| Compound | Symmetry | System | Theory | Lowest optical-branch frequency at the BZ center (negative for an imaginary mode) [cm^-1] | Mean electronic dielectric constant ε∞ | Static refractive index n(0) averaged over directions |
|---|---|---|---|---|---|---|
| Al2SnSe | I-42d, tetragonal | biaxially strained by +1% in the (110) plane | DFT (r2SCAN) | 72.87 | 11.21 | 3.347 |